First-principles data

formula, symmetry, case, method, result
HfPtS4, "P-3m1, #164", (0001)-plane biaxial strain: -2%, SevenNet-0+D3(BJ) (machine-learned potential), average volume per atom 18.8 Å³/atom
Ba4TiRu3O12, R-3m, -, DFT-r2SCAN, elastic shear modulus 57.9 GPa; Young modulus 152 GPa; Poisson's coefficient ν 0.31; mass per unit volume 6.71 g/cm³; bulk modulus 133 GPa; Ranganathan–Ostoja-Starzewski anisotropy index 0.86